Computed values

At the r²SCAN level, hexagonal Sc3HfN (space group P6_3/mmc, #194) shows a unit cell volume (Z = 4) of 377.2 Å³. At the r²SCAN level, rhombohedral Rb2HfTe3O12 (space group R-3m, #166) shows a conventional cell volume (hexagonal axes, 54 atoms) of 816.5 Å³. According to PBEsol, tetragonal MgSeO4 (space group I-4, #82) has a unit cell volume of 224.2 Å³ and a number of atoms in the cell of 12. At the Stillinger-Weber (force field) level, monoclinic Zn3SeTeS (space group Cc, #9) shows a volume of the unit cell (24 atoms) of 570.4 Å³ and a volume per atom of 23.77 Å³. According to r²SCAN, monoclinic Li2ZrV2O5 (space group C2/m, #12) has a cell volume V of 383.6 Å³ and a number of atoms in the cell of 40. At the r²SCAN level, BaNd2ZnO5 (space group I4/mcm) shows a cell volume (36 atoms) of 530.3 Å³. At the r²SCAN level, Mg2B (space group R-3m) shows a cell volume V (hexagonal axes, 18 atoms) of 284.5 Å³. At the r²SCAN+rVV10 level, tetragonal Cs3SrSnCl7 (space group I4mm, #107) shows a volume of the conventional unit cell of 870.7 Å³ and a number of formula units Z of 2. According to r²SCAN, orthorhombic NiRuIr (space group Imm2, #44) has a unit cell volume of 76.68 Å³ and a number of atoms in the cell of 6. According to r²SCAN+U, FeCrO4 (space group I41md) has a unit-cell volume of 232.1 Å³ and a number of formula units Z of 4. According to rev-vdW-DF2, C15 HfZn2 has a unit cell volume (Z = 8) of 387.6 Å³. At the MACE-MPA-0 (machine-learned potential) level, Mg2PbGeP4 (space group I-4) shows a cell volume of 395.7 Å³ and a number of formula units Z of 2. At the r²SCAN level, orthorhombic In2TeSe (space group Fmmm, #69) shows a cell volume of 995.8 Å³ and a number of formula units Z of 8. According to GFN1-xTB (tight binding), cubic Pt7Ge (space group Fm-3m, #225) has a volume of the unit cell (32 atoms) of 523.7 Å³ and a volume per atom of 16.37 Å³. At the PBEsol level, orthorhombic SnGeO4 (space group Cmmm, #65) shows a conventional cell volume of 129.3 Å³, a number of atoms in the cell of 12 and a volume per atom of 10.78 Å³. According to r²SCAN, rhombohedral CsPbH3 (space group R3m, #160) has a volume of the unit cell (hexagonal axes) of 349.5 Å³ and a number of atoms in the cell of 15. According to PBEsol, trigonal Au4AgPdSn6 (space group P3m1, #156) has a volume of the conventional unit cell (12 atoms) of 263.5 Å³. According to HSE06, monoclinic In2Ga4N4SbAs (space group C2, #5) has a unit cell volume of 457.1 Å³ and a number of formula units Z of 2. At the r²SCAN level, Zr4CuP (space group P4/mcc) shows a unit cell volume (12 atoms) of 226.2 Å³. According to LDA+U, hexagonal YCsO2 (space group P6_3/mmc, #194) has a unit cell volume (Z = 2) of 155.4 Å³. According to MACE-MPA-0 (machine-learned potential), cubic SnGe3Te4 (space group Pm-3m, #221) has a unit cell volume of 227.8 Å³, a number of atoms in the cell of 8 and a volume per atom of 28.48 Å³. At the r²SCAN level, tetragonal Ba3Sc2O6 (space group I4/mmm, #139) shows a volume of the unit cell (Z = 2) of 368.7 Å³. At the r²SCAN level, rock-salt GaN (space group Fm-3m, #225) shows a cell volume V (Z = 4) of 75.60 Å³. According to PET-OMAD-S (machine-learned potential), orthorhombic TaNbAu3 (space group Cmcm, #63) has a volume of the conventional unit cell of 338.9 Å³ and a number of formula units Z of 4. According to r²SCAN, tetragonal VNi15Sn4 (space group P4/mmm, #123) has a unit cell volume (Z = 1) of 244.0 Å³. At the r²SCAN level, tetragonal IrGaSn (space group I4/mmm, #139) shows a unit cell volume of 232.8 Å³ and a number of atoms in the cell of 12. At the TM level, cubic InTe (space group Fm-3m, #225) shows a conventional cell volume (Z = 4) of 232.5 Å³. At the r²SCAN level, cubic Ta7Ni16Be6 (space group Fm-3m, #225) shows a cell volume of 1341 Å³ and a number of atoms in the cell of 116. According to MACE-MPA-0 (machine-learned potential), tetragonal γ-LiAlO2 has a unit-cell volume of 174.9 Å³, a number of formula units Z of 4 and a volume per atom of 10.93 Å³. At the HSE06 level, monoclinic NaCuO2 (space group C2/m, #12) shows a volume of the unit cell (8 atoms) of 92.40 Å³. According to PBEsol, cubic RuPd3 (space group Pm-3m, #221) has a conventional cell volume of 56.81 Å³ and a number of formula units Z of 1. According to PBEsol, tetragonal Hf8B5C3 (space group I4/mmm, #139) has a conventional cell volume (32 atoms) of 419.3 Å³.